Calculated properties

formula & symmetry & theory & contrast of the mask's dense lines [%] & mask's difference in best focus between two pitches [nm] \\
\hline
PdSc2O4 & I4/mmm & Meep, on r2SCAN & 99.7 & 7.9 \\